DFT results

Compound; Space group; System; Method; Result
1T-platinum diselenide; -; scheme: MBD-FI, parts: layers; HSE06+TS; E_exf (HSE06+TS) 21.3 meV Å⁻²
Hf1 Pd3 Pt4; Immm, #71; -; r²SCAN; "volume-normalized absorption cross section of a small nanosphere in water (400–700 nm) 14 μm²/μm³; volume-normalized absorption cross section of a small nanosphere in water (700–1350 nm) 3.6 μm²/μm³"
Na2Zn2(C2O4)3·2H2O; P2_1/c, #14; -; HSE06; calculated energy band gap 5.29 eV
In2 Mg2 Pd3; R-3m, #166; -; r²SCAN; formation energy per atom -0.60 eV/atom
Ag1 In1 S4 Zn2; I-4, #82; -; r2SCAN+rVV10; V/N 21.6 Å^3/atom
C2H6N8O5; P-1, #2; -; r2SCAN+rVV10 shifted to the HSE06 gap; "refractive index in the long-wavelength limit 1.74; optical permittivity ε_opt 3.04; n at 589 nm 1.78; optical birefringence (λ → ∞) 0.218; Δn at 589 nm 0.237; Abbe number 28"
Nd2AuP2O; C2/m; -; r²SCAN; "reflectance trough wavelength 620 nm; R at the reflectance dip 35 %"
Zr9S2(101) on trigonal SiO2(10-10); -; -; r2SCAN+rVV10; "minimum interfacial distance 2.14 Å; interface dipole -3.14 eV"